With r2SCAN, we obtain for orthorhombic Cs2Al2Si3O10 [Fdd2] a shear modulus of 23.6 GPa, a Young's modulus of 56.6 GPa, a Poisson ratio of 0.20, a density of 3.35 g/cm³, a hydrostatic bulk modulus of 30.5 GPa and a universal anisotropy index of 1.1. With HSE06 + spin-orbit coupling, we obtain for monoclinic SbAsSe3 [P21/m] a undoped Seebeck coefficient (best conducting, 300 K) of -269 μV/K, a undoped Seebeck coefficient (best conducting, 600 K) of -176 μV/K, a undoped Seebeck coefficient (best conducting, 900 K) of -121 μV/K, a undoped Seebeck coefficient (second, 600 K) of -56 μV/K and a undoped Seebeck coefficient (second, 900 K) of -34 μV/K. With HSE06 + spin-orbit coupling, we obtain for conduction electrons in rhombohedral GeSb2Se4 [R3m] a Seebeck coefficient at 600 K (doping 1e+18 per cm³) of 16 μV/K, a Seebeck coefficient at 600 K (doping 1e+19 per cm³) of -94 μV/K, a Seebeck coefficient at 600 K (doping 1e+20 per cm³) of -135 μV/K and a Seebeck coefficient at 600 K (doping 1e+21 per cm³) of -64 μV/K. Calculations on a monoclinic MgZn2Be2Te5(20-1) slab [C2] with r2SCAN yield a surface ionization energy of 5.60 eV. With r2SCAN, we obtain for the (010) surface of Pd2In [Pnma] (10.4 Å film) a density of states within about 0.2 eV of the Fermi level of 0.387 states/eV per atom. With r²SCAN+rVV10 with HSE06 band edges, we obtain for Si on N's site in P2N6H10S [P21/c] (site 4e at 0.01 0.56 0.24) a transition level above valence band (+1/-1) of 2.80 eV and a transition level below conduction band (+1/-1) of 2.85 eV. Calculations on tetragonal ordered Y3Mg0.5Zn0.5 [I4/mmm] with r2SCAN yield an interband ε2 (3 eV) of 11 and an interband ε2 (5 eV) of 3.9. Calculations on tetragonal BaOTe [P4/nmm] (no spin) with r2SCAN yield a density of 5.70 g/cm³ and a cohesive energy of 4.11 eV/atom. With strained cells' levels (r²SCAN, without spin-orbit coupling), we obtain for tetragonal BaAgCuSiTe4 [I-4] (temperature: 600, bands: hse06, carriers: holes, doping: 19) a holes' deformation potential of 1.3 eV. With HSE06 + spin-orbit coupling, we obtain for hole-type charge carriers in orthorhombic Na2S·5H2O [Cmcm] (remark: The holes are so heavy that they may hop rather than move in bands, which the calculation assumes) a Seebeck coefficient at 600 K (doping 1e+18 per cm³) of 824 μV/K, a Seebeck coefficient at 600 K (doping 1e+19 per cm³) of 626 μV/K, a Seebeck coefficient at 600 K (doping 1e+20 per cm³) of 427 μV/K and a Seebeck coefficient at 600 K (doping 1e+21 per cm³) of 228 μV/K. Calculations on amorphous silicon magnesium oxynitride (Mg/(Si+Mg) = 0.16, N/(N+O) = 0.69) with r²SCAN+rVV10 (remark: a learned potential made the glass) yield a harmonic heat capacity (100 K) of 0.197 J/(g K), a harmonic heat capacity (150 K) of 0.355 J/(g K), a harmonic heat capacity (200 K) of 0.498 J/(g K), a harmonic heat capacity (250 K) of 0.621 J/(g K), a harmonic heat capacity (300 K) of 0.723 J/(g K) and a harmonic heat capacity (400 K) of 0.876 J/(g K). Calculations on CoCu3 [I4/mmm] with PBEsol yield a formation energy of 0.18 eV/atom. Calculations on monoclinic Ba2Ga2SiO7 [P21] with r2SCAN (remark: signs depend on the cell's orientation) yield a piezoelectric strain coefficient (d34) of -0.3 pC/N and a piezoelectric strain coefficient (d36) of 3.7 pC/N. Calculations on amorphous Ga0.28Ge0.29Te0.26Se0.17 with r²SCAN+rVV10 (remark: a learned potential made the glass; its conductivities tend to be high) yield a Cahill-Pohl minimum thermal conductivity at 300 K of 0.40 W/(m K), a Cahill-Pohl minimum thermal conductivity at high temperature of 0.41 W/(m K), a longitudinal speed of sound of 3.15 km/s and a transverse speed of sound of 1.82 km/s. With PBEsol+DMFT, we obtain for hexagonal Ti2Se [P63/mmc] a largest lasting moment of a d shell in the paramagnet of 0.102 μB, a largest instantaneous moment of a d shell of 1.632 μB and a mass enhancement of the quasiparticles of 1.214. With r2SCAN, we obtain for monoclinic In2CuGa3O6 [C2/m] (-3% biaxial strain in the (001) plane) a volume of 11.5 Å³/atom. With PBEsol, we obtain for WRu4Al3 [I4/mmm] (-1.5% uniaxial strain along [100]) a lowest optical phonon at the zone centre (negative if imaginary) of 131.1 cm⁻¹. With r²SCAN+rVV10, we obtain for SiSeBr [P2/m] a distance to the next valence band of 0.71 eV. Calculations on conduction electrons in monoclinic Bi3O4F [P2/c] with r²SCAN + spin-orbit coupling yield a Seebeck coefficient at 900 K (doping 1e+18 per cm³) of -636 μV/K, a Seebeck coefficient at 900 K (doping 1e+19 per cm³) of -440 μV/K, a Seebeck coefficient at 900 K (doping 1e+20 per cm³) of -255 μV/K and a Seebeck coefficient at 900 K (doping 1e+21 per cm³) of -118 μV/K. With PBEsol, we obtain for cubic Mg2NiPd [Fm-3m] a bulk modulus of 101 GPa. Calculations on orthorhombic C2H8NO3P [P212121] with r²SCAN+rVV10 yield a bulk modulus of 22 GPa. With r2SCAN, we obtain for tetragonal Fe8Rh3Pd [P4/nmm] a density of 9.24 g/cm³, an energy above competing phases of 7 meV/atom, a cohesive energy of 4.98 eV/atom and a states at Fermi level of 0.47 per eV per atom. With r²SCAN+rVV10 shifted to the HSE06 gap, we obtain for monoclinic C14H8Mn2N2O10 [P21/c] a calculated onset above band gap of 0.05 eV, an onset of direct absorption at 10 per μm of 4.10 eV, a direct absorption at 589 nm of 0.00 per μm and an efficiency of an ideal solar cell 0.5 μm thick by direct absorption of 5.3 %. Calculations on tetragonal SrIr2GeSi [I4mm] with r2SCAN yield a states at Fermi level with spin-orbit coupling of 0.24 per eV per atom. With r²SCAN + spin-orbit coupling, we obtain for conduction electrons in hexagonal DyCuSn [P63/mmc] (remark: The undoped crystal's own electrons and holes change the coefficient by 10 μV/K or more up to 10²¹ per cm³ at 300 K, up to 10²¹ at 600 K and up to 10²¹ at 900 K, and the second set's often at heavier doping and lower temperature too. Those values hang on the overlap, and on giving electrons and holes the same relaxation time. r2SCAN can close a real gap. In the DFT code and without spin-orbit coupling, HSE06 gives these bands no gap) a Seebeck coefficient at 900 K (doping 1e+18 per cm³) of -11 μV/K, a Seebeck coefficient at 900 K (doping 1e+19 per cm³) of -11 μV/K, a Seebeck coefficient at 900 K (doping 1e+20 per cm³) of -11 μV/K and a Seebeck coefficient at 900 K (doping 1e+21 per cm³) of -13 μV/K. With r2SCAN, we obtain for triclinic Ag2Zn6Ga3 [P-1] a mean Bader basin volume (Ag) of 18.1 Å³, a mean Bader basin volume (Zn) of 14.6 Å³ and a mean Bader basin volume (Ga) of 16.7 Å³. Calculations on cubic BaSrCaSeO6 [F-43m] with r2SCAN yield a strongest Raman line of 745 cm-1, a strongest Raman line percent of area of 50, a strongest Raman line efficiency of 160 ×10⁻⁹ per cm per sr, a total Raman efficiency of 310 ×10⁻⁹ per cm per sr and a mean electronic permittivity of 3.73. With PBE0, we obtain for triclinic CeZr15O32 [P1] a magnetic moment of 0.00 μB/atom. With r²SCAN with HSE06 band edges, we obtain for a N-on-In antisite in orthorhombic Mg2InPN4 [Pmn21] a transition level above valence band (+2/0) of 0.41 eV, a transition level below conduction band (+2/0) of 2.80 eV, a transition level above valence band (0/-1) of 2.18 eV, a transition level below conduction band (0/-1) of 1.03 eV, a transition level above valence band (-1/-2) of 3.06 eV and a transition level below conduction band (-1/-2) of 0.16 eV. With r2SCAN, we obtain for USeS [Pnma] a site moments (U) of 1.93 μB, a site moments (Se) of -0.08 μB and a site moments (S) of -0.06 μB. Calculations on tetragonal LaCuAlGe2 [I-4m2] with r2SCAN yield a states at the Fermi level of 0.39 per eV per atom. With r2SCAN, we obtain for tetragonal ZrMnPt2 [I-4m2] (remark: doubtful: it includes the strain energy of another functional's geometry) a formation energy of -0.92 eV/atom.